Q: What does r2SCAN+D3(BJ)-ATM give for SbAsTe$_3$ in Pnma, orthorhombic?
A: The conventional cell volume is 635.0 Å³ and the number of atoms in the cell is 20.

Task: estimate the r2SCAN result for Ca$_2$SiO$_4$ in R$\bar{3}$, rhombohedral.
Answer: conventional cell volume (hexagonal axes) 1793 Å³ and number of formula units Z 18